Computed values

[HSE06] MoCsO3 (001) (P2_1/m), thickness t = 14.2 Å: net moment = 0.20 μB per atom
[r2SCAN shifted to the HSE06 gap] BiEr2Li3S6 (C2/m): refractive index at long wavelengths = 2.52, electronic permittivity = 6.33, refractive index at 589 nm = 2.67, birefringence at long wavelengths = 0.114, birefringence at 589 nm = 0.137, Abbe number = 13
[r2SCAN+rVV10] CuLaSrTeS2 (Cmcm): electron density of states mass = 1.0 m_e, effective density of conduction states at 300 K = 2.7e+19 per cm³, distance to the next conduction band = 0.29 eV, hole mass = 0.69 m_e, hole density of states mass = 1.9 m_e, effective density of valence states at 300 K = 6.8e+19 per cm³
[PBE0] α-Al2O3, zinc–hydrogen complex (Zn(Al)–H(i)): transition level above valence band (+2/+1) = 0.75 eV, transition level above valence band (+1/0) = 0.93 eV, transition level above valence band (0/-2) = 6.42 eV
[r2SCAN+rVV10] ZnAgPS4 (I-4): energy of formation = -0.46 eV per atom
[GGA-PBEsol] Rh3MnTi4 (P4/mmm): density of states within about 0.2 eV of the Fermi level = 0.832 states/eV per atom, shear modulus (Hill average) = 62.01 GPa, Young's modulus (Hill average) = 169.3 GPa, elastic constant C11 = 323.6 GPa, elastic constant C12 = 120.3 GPa, elastic constant C13 = 183.8 GPa
[r2SCAN+U] BaNiF5 (P212121), at 300 K: median free path (heat carriers) = 14 nm, median speed (heat carriers) = 2.1 km/s, median lifetime (heat carriers) = 5.6 ps
[r2SCAN+rVV10] PtNiTe2 (P3m1): energy of formation = -0.20 eV per atom
[r2SCAN+U] CaCr(CO3)2 (P-1): shear modulus = 35.6 GPa, Young's modulus = 93.6 GPa, Poisson ratio = 0.31, density = 3.14 g/cm³, hydrostatic bulk modulus = 75.7 GPa, universal anisotropy index = 2.3
[HSE06] zinc-blende Si0.5Ge0.5, vacancy–fluorine complex (Va(Ge)–F(i)), alloy in an ordered configuration (remark: v_Ge–F_i(+1) can rearrange into a lower defect; v_Ge–F_i can rearrange into a lower defect; v_Ge(0) can rearrange into a lower defect; F_i(+1) can rearrange into a lower defect; F_i can rearrange into a lower defect): binding energy (positive if they attract) (Fermi level at the valence band's top) = 2.28 eV
[r2SCAN + spin-orbit coupling] Ir2Co3Fe2 (C2/m): spin magnetisation = 1.63 T
[r²SCAN] SrWON2 (Pmc21): field gradient Vzz (O) = 3.66 ×10²¹ V/m², field gradient's asymmetry (O) = 0.40, quadrupole coupling size (O) = 2.26 MHz, highest NQR line (O) = 0.660 MHz
[r2SCAN with HSE06 band edges] In2Ti2O7 (C2/m), O vacancy, site 2c at 0 0 0.5 (remark: further charges may be stable): zero phonon line (hole capture at charge 0) = 3.61 eV, relaxation energy (hole capture at charge 0) = 1.19 eV, mean phonon energy (hole capture at charge 0) = 48 meV, lower bound on the Huang Rhys factor (hole capture at charge 0) = 24.7, classical barrier to nonradiative capture (hole capture at charge 0) = 1.23 eV, emission peak if radiative (hole capture at charge 0) = 2.42 eV
[r2SCAN+rVV10] BiMg2Rb2Sb (P4mm): energy above hull = 1 meV/atom, cohesive energy = 2.45 eV/atom, density = 4.44 g/cm³, formation energy with spin-orbit coupling = -0.663 eV/atom
[r2SCAN+D3(BJ)-ATM] MgB2SiN4 (I-42m): static permittivity = 11.0
[r²SCAN] ordered Ba2.5Sr1.5Pt (Ibam): energy above hull = 36 meV/atom, cohesive energy = 3.13 eV/atom, density = 4.38 g/cm³, formation energy with spin-orbit coupling = -0.406 eV/atom
[r²SCAN] Ga2InN3 (Cmc2_1): lattice thermal conductivity in its best direction at 300 K by the Boltzmann equation in r2SCAN = 68.96 W/(m K)
[r²SCAN] TaNbRhIr (I-4m2): colour CIELAB (L*) = 80, colour CIELAB (a*) = -2, colour CIELAB (b*) = -4, colour CIELAB (C*) = 4
[r²SCAN] IrNi3Mg2 (R-3m): log moment slope with log volume = 12.5, hydrostatic bulk modulus = 155 GPa
[r2SCAN+rVV10] TaNa5S4Br2 (Amm2): energy of formation = -1.45 eV per atom
[r²SCAN] Sn3Rh9Y3Si2 (P-62m): states at the Fermi level per eV per atom of its element (Y 4d) = 0.14, states at the Fermi level per eV per atom of its element (Rh 4d) = 0.17, states at the Fermi level per eV per atom of its element (Sn 5s) = 0.042, states at the Fermi level per eV per atom of its element (Sn 5p) = 0.12, states at the Fermi level per eV per atom of its element (Si 3p) = 0.092
[HSE06] TiGeTe4 (Cmc2_1): computed layer band gap = 1.03 eV
[r2SCAN + spin-orbit coupling] BiAgCaSr (F-43m) (remark: The undoped crystal's own electrons and holes change the coefficient by 10 μV/K or more up to 10¹⁹ per cm³ at 300 K, up to 10²⁰ at 600 K and up to 10²⁰ at 900 K, and the second set's often at heavier doping and lower temperature too. Those values, of which some even have their sign reversed, hang on the gap, and on giving electrons and holes the same relaxation time. r2SCAN usually makes a gap too narrow. HSE06 gives these bands a gap of 0.05 eV): undoped Seebeck coefficient with scattering by density of states (300 K) = 80 μV/K, undoped Seebeck coefficient with scattering by density of states (600 K) = 58 μV/K, undoped Seebeck coefficient with scattering by density of states (900 K) = 53 μV/K
[r²SCAN] TaHf4C5 (10-11) (R-3m), outermost layer half a plane of C, subsurface Hf, C, Hf, C and Ta: tensile surface stress averaged over directions = -0.7 N/m